Simulation summary

At the r²SCAN+rVV10 level, SrPtSb in P-6m2, No. 187 shows a highest mode slope of 3.3 cm-1/GPa, a highest mode Gruneisen parameter of 1.06, a least Gruneisen parameter of modes from 50 cm-1 of 1.06 and a bulk modulus of 62 GPa. At the r²SCAN with HSE06's shift level, a-Al$_{0.36}$Si$_{0.3}$Hf$_{0.27}$Ti$_{0.07}$O$_{1.82}$ (remark: a learned potential made the glass) shows a refractive index at 633 nm of 1.751. According to r²SCAN, Fr$_{2}$AlTe$_{3}$O$_{12}$ in R-3m, No. 166 has a states at the Fermi level of 0.30 per eV per atom. According to r²SCAN+rVV10, Y$_{3}$S$_{4}$ in I-43d, No. 220 has a theoretical band gap of 0.0 eV. According to r²SCAN, Mg$_{3}$Ga$_{2}$S$_{6}$ in R3, No. 146 (remark: signs depend on the cell's orientation) has an electrons' part of the Pockels coefficient (r11) of -1.81 pm/V, an electrons' part of the Pockels coefficient (r13) of 0.54 pm/V, an electrons' part of the Pockels coefficient (r51) of 0.55 pm/V, an electrons' part of the Pockels coefficient (r33) of -0.68 pm/V, an electrons' part of the Pockels coefficient (r41) of 0.00 pm/V and an electrons' part of the Pockels coefficient (r22) of 0.01 pm/V. At the r²SCAN level, strontium hexaboride in Pm-3m, No. 221 shows a formation energy of -0.5 eV/atom. When it is measured, the formation enthalpy is -50.4 kcal/mol (298 K). According to HSE06 + spin-orbit coupling, BaSnS$_{3}$ in Pnma, No. 62 has a undoped carriers of each sign (900 K) of 6.8e+15 per cm³. At the r²SCAN level, BaPtSn$_{3}$ in I4mm, No. 107 shows a highest mode slope of 5.4 cm-1/GPa, a highest mode Gruneisen parameter of 2.20, a least Gruneisen parameter of modes from 50 cm-1 of 0.9 and a bulk modulus of 68 GPa. At the r²SCAN+U level, Ag2FeNpO6 in C2/m shows a mean Bader charge (Ag) of 0.75 e, a mean Bader charge (Fe) of 1.98 e, a mean Bader charge (Np) of 2.90 e and a mean Bader charge (O) of -1.06 e. At the OFR2 level, the Mg$_{5}$Rh$_{4}$Pt (110) surface in P4/mmm, No. 123 (8.7-Å-thick slab) (remark: doubtful: it includes the strain energy of another functional's geometry) shows a surface energy of 1.7 J/m2. According to r²SCAN+U, Y$_{2}$NiCoO$_{6}$ in P2$_{1}$/c, No. 14 (calculated at 600 K) has a frequency below which heat is carried in 100 nm grains (50%) of 89 cm-1 and a frequency below which heat is carried in 100 nm grains (90%) of 282 cm-1. According to r²SCAN with HSE06 band edges, Si on Al's site in CuAlTeS in Cc has a unpaired electrons (charge +1) of 0.00, a unpaired electrons (charge 0) of 1 and a unpaired electrons (charge -1) of 0.00. At the HSE level, a substitutional P impurity at the Si site in Si$_{2}$Se$_{3}$S in Cm, No. 8 shows a transition level above valence band (+1/0) of 1.57 eV, a transition level below conduction band (+1/0) of 1.32 eV, a transition level above valence band (0/-1) of 1.93 eV and a transition level below conduction band (0/-1) of 0.96 eV. According to r²SCAN, CuAu2Zn3 in Cmmm has a mean Bader charge (Cu) of 0.02 e, a mean Bader charge (Au) of -0.70 e and a mean Bader charge (Zn) of 0.46 e. At the r²SCAN level, the Sr$_{2}$Ag$_{2}$Sn (001) surface in C2/c, No. 15 (2 Ag termination above Sr and, on the other side, Sr termination above Sn) shows a mean surface energy of 0.72 J/m² and a mean tensile surface stress averaged over directions of 0.7 N/m. At the r²SCAN level, calcium selenate in I4$_{1}$/amd, No. 141 shows an energy above hull of 0.0 meV/atom, a cohesive energy of 4.48 eV/atom and a density of 3.69 g/cm³. Measurements on CaSeO4 (tetragonal, I41/a) find a density of 3.93 g/cm³.